Simulation summary

TaTiW2 (Pmmm) by EAM (force field) → conventional cell volume (4 atoms) 66.90 Å³
Al3GaSe6 (R3) by PBE → conventional cell volume (hexagonal axes) 640.0 Å³, number of formula units Z 3
La2MgSi3O10 (P-1) by r²SCAN → conventional cell volume 185.8 Å³, number of atoms in the cell 16
WCrAl2 (P4mm) by r²SCAN → conventional cell volume 56.48 Å³, number of formula units Z 1
Hf5Ru6Al (Immm) by r²SCAN → conventional cell volume 391.0 Å³, number of formula units Z 2
RbCdClBr2 (P21/m) by WC → conventional cell volume (10 atoms) 320.4 Å³, volume per atom 32.04 Å³
InSn (Pm-3m) by PBE → conventional cell volume 56.28 Å³, number of formula units Z 1, volume per atom 28.14 Å³
SnTi2Te6 (P-31m) by r2SCAN+D3(BJ) → conventional cell volume 262.3 Å³, number of atoms in the cell 9, volume per atom 29.14 Å³
Cs2NaSbCl6 double perovskite (Fm-3m) by PET-OMat-S (machine-learned potential) → conventional cell volume (Z = 4) 1315 Å³, volume per atom 32.88 Å³
PbZr5Te3Se (P3m1) by r²SCAN → conventional cell volume (10 atoms) 235.0 Å³
Hg2GeSiAs4 (P1) by r²SCAN → conventional cell volume 403.2 Å³, number of formula units Z 2
Nb6PbGe (P-6m2) by SevenNet-0 (machine-learned potential) → conventional cell volume 148.4 Å³, number of atoms in the cell 8
VP (vanadium phosphide) (Fm-3m) by r²SCAN (remark: doubtful) → conventional cell volume 110.6 Å³, number of atoms in the cell 8
YHfNbH3 (P4/nmm) by r²SCAN → conventional cell volume 153.4 Å³, number of atoms in the cell 12
Zr4Si5Ge3 (Cm) by PBEsol → conventional cell volume 404.2 Å³, number of atoms in the cell 24, volume per atom 16.84 Å³
Nb2Mo2CN3 (Pm) by PBEsol → conventional cell volume 82.81 Å³, number of atoms in the cell 8
BiSb (bismuth antimonide) (P2/m) by LDA → conventional cell volume (12 atoms) 386.4 Å³, volume per atom 32.20 Å³
PdFe (P-6m2) by PET-OMat-S (machine-learned potential) → conventional cell volume 27.71 Å³, number of atoms in the cell 2
FeGeO3 (C2/m) by r²SCAN → conventional cell volume 224.8 Å³, number of atoms in the cell 20
CoZnSi (P21/m) by MACE-MPA-0 (machine-learned potential) → conventional cell volume 84.04 Å³, number of formula units Z 2, volume per atom 14.01 Å³
normal spinel magnesium indium oxide by rVV10 → conventional cell volume 745.5 Å³, number of atoms in the cell 56
Pd3Sn2S2 (R-3m) by r2SCAN+D3(BJ) → conventional cell volume (hexagonal axes, 21 atoms) 398.5 Å³
Pt2SnGeSe2 (P21) by HSE06 → conventional cell volume 233.9 Å³, number of formula units Z 2
Cu2MnSnO4 (P2/m) by r2SCAN+U → conventional cell volume 104.1 Å³, number of atoms in the cell 8, volume per atom 13.01 Å³
Na4Ge2Te5 (P-1) by r2SCAN+rVV10 → conventional cell volume 669.5 Å³, number of atoms in the cell 22
ScTaPt6 (P4/mmm) by r²SCAN → conventional cell volume (8 atoms) 125.7 Å³
zinc-blende ZnSe (F-43m) by AM05 → conventional cell volume (Z = 4) 180.6 Å³
RbGeBi (P63mc) by GAM → conventional cell volume (6 atoms) 241.9 Å³, volume per atom 40.32 Å³
CuRuO2 (P21/m) by r²SCAN → conventional cell volume (Z = 2) 90.64 Å³
double perovskite cesium sodium iron chloride by r2SCAN+rVV10 → conventional cell volume 1078 Å³, number of formula units Z 4, volume per atom 26.96 Å³
Sr2NiSi (R3m) by r²SCAN → conventional cell volume (hexagonal axes) 366.0 Å³, number of formula units Z 3
AsNbS4 (Cm) by r2SCAN+D3(BJ) → conventional cell volume 250.9 Å³, number of formula units Z 2, volume per atom 20.91 Å³